LiBa3Ru2O9 (Cmcm); DFT (r2SCAN); energy above hull 0.0 meV/atom; cohesive energy 5.21 eV/atom; density 6.19 g/cm³
NaCuSnS3 (P21/m); DFT (r2SCAN); volume 21.5 Å³ per atom
chalcopyrite CdSnAs2, +3% biaxial strain in (001), no Poisson relaxation; PET-OMat-S (machine-learned potential); energy relative to the unstrained cell 15.16 meV/atom; mean in-plane stress, positive in tension 2.607 GPa
Ni3Ge0.5Sn0.5 (Pm-3m), randomly mixed alloy; DFT (r2SCAN); mixing energy 13.3 meV/atom; interaction parameter 0.213 eV per shared site; density 9.56 g/cm³; volume above Vegard's law 0.3 %
HfMoSi (Pnma); DFT (r2SCAN); reflectance (450 nm) 50 %; reflectance (550 nm) 54 %; reflectance (633 nm) 51 %; reflectance (650 nm) 52 %
PdCu6Au12 (R-3); DFT (r2SCAN); states at Fermi level with spin-orbit coupling 0.29 per eV per atom
Sr3AcMn2O8 (Amm2); r2SCAN+U; rms displacement at 298 K (Sr, a) 0.082 Å; rms displacement at 298 K (Sr, b) 0.082 Å; rms displacement at 298 K (Sr, c) 0.066 Å; rms displacement at 298 K (Mn, a) 0.061 Å; rms displacement at 298 K (Mn, b) 0.061 Å; rms displacement at 298 K (Mn, c) 0.062 Å
Ca5Ga2Sb6 (Pbam), Sb vacancy, site 4h at 0.02 0.4 0.5; r2SCAN+rVV10 with HSE06 band edges (remark: further charges may be stable); transition level above valence band (+1/-1) 0.09 eV; transition level below conduction band (+1/-1) 0.28 eV
CoGa2TeO8 (Cmmm); r2SCAN+U; energy above hull 73 meV/atom; density 6.27 g/cm³; formation energy with spin-orbit coupling -1.505 eV/atom
C16H14CuO6 (P21/c); r2SCAN+rVV10; site moments (Cu) 0.70 μB
AgC3O5N5 (P21/c); DFT (r2SCAN); energy above hull 906 meV/atom; cohesive energy 4.39 eV/atom; density 2.73 g/cm³
ordered TiGe0.125Si0.875 (P-1), dilute B_Si; DFT (r2SCAN); heat of solution at saturation 1.26 eV; change of volume -8.2 Å³ per solute atom
Hf5Ni3 (P4/mmm); DFT-PBEsol; elastic constant C33 195.7 GPa; elastic constant C44 55.80 GPa; Poisson's ratio (Hill average) 0.335; longitudinal speed of sound in a polycrystal 4.080 km/s; transverse speed of sound in a polycrystal 2.031 km/s; elastic Debye temperature 264.1 K
Pd5CuSb (P4/mmm); DFT (r2SCAN); interband ε2 (0.5 eV) 38; interband ε2 (0.75 eV) 34; interband ε2 (1 eV) 33; interband ε2 (1.25 eV) 27; interband ε2 (1.5 eV) 21; interband ε2 (2 eV) 18
NiCu4Sn (Pmmn); DFT (r2SCAN); mean Bader charge (Ni) -0.15 e; mean Bader charge (Cu) -0.05 e; mean Bader charge (Sn) 0.33 e
BaAg6Au6 (Immm); DFT (r2SCAN); mean Bader charge (Ba) 1.39 e; mean Bader charge (Ag) 0.10 e; mean Bader charge (Au) -0.33 e
glassy As35Se32Ge23In10; r2SCAN+rVV10 (remark: a learned potential made the glass; this method failed its lab check; its conductivities tend to be low); Allen-Feldman thermal conductivity at 300 K 0.186 W/(m K); thermal diffusivity at 300 K 0.126 mm²/s
SrPt2GaSn (P21/m); DFT (r2SCAN); electrons per atom (filled shells, Sn 5s) 1.5; band centre from the Fermi level (filled shells, Sn 5s) -7.83 eV; electrons per atom (filled shells, Sn 5p) 2.9; band centre from the Fermi level (filled shells, Sn 5p) -3.40 eV
CaLaAsTe (R3m); DFT (r2SCAN); powder d 9.92 pm/V; largest d with pump and harmonic polarised alike 14.2 pm/V; Miller ratio 0.023 pm/V
ThSnS3 (P21/m); hybrid DFT (HSE06); calculated band gap 1.62 eV
CaGa2S4 (Fddd); DFT (r2SCAN); elastic constant (C11) 124 GPa; elastic constant (C12) 22.8 GPa; elastic constant (C13) 23.6 GPa; elastic constant (C22) 93.5 GPa; elastic constant (C23) 24.5 GPa; elastic constant (C33) 70.4 GPa
Ag3ZnGa2 (Pmmn); DFT (r2SCAN); interband ε2 (3 eV) 10; interband ε2 (5 eV) 3.5
Rb3Nb(O2)4 (I-42m); DFT (r2SCAN); rms displacement along one axis at 0 K (Rb) 0.055 Å; rms displacement along one axis at 0 K (Nb) 0.038 Å; rms displacement along one axis at 0 K (O) 0.069 Å
rutile GeO2 (P42/mnm), H_i-F_O complex; hybrid DFT (HSE06); binding energy (positive if they attract) (F_O(+1) + H_i(+1) → F_O–H_i(+2)) -0.29 eV
Cs2Ca(TeO3)2 (R-3m); DFT (r2SCAN); electron mass (in the ab plane) 1.5 m_e; electron mass (along c) 7.4 m_e
Ag4(SO4)Te (P213), (100) surface, ending in 2 O over Ag; DFT (r2SCAN); filled surface states above valence top 0.18 eV; tensile surface stress averaged over directions 0.4 N/m
Mg4VO5 (I4/m); Boltzmann equation in the hybrid HSE06; share of the lattice thermal conductivity that is tunnelling between modes at 300 K by the Boltzmann equation in HSE06 1.75 %; mean width of the phonons, as a share of their frequency, in HSE06 at 300 K 0.7 %
P4Se4(10-1) surface (P21/c); r2SCAN+rVV10; surface energy 0.20 J/m²
Ag2GeSe2S (Cmc21); r2SCAN+rVV10; non-polar reference's energy above the crystal 124 meV/atom
MnFe4Co5 (P4/m); DFT (r2SCAN); magnetic moment 2.39 μB per atom
Hf2Ni on AlSb(001); r2SCAN with HSE06 band edges (remark: this method failed its lab check); electron barrier 1.05 eV; hole barrier 0.52 eV
C20H28N6O6 (P-1); r2SCAN+rVV10; hole mass (at 13° from [1−10]) 6.1 m_e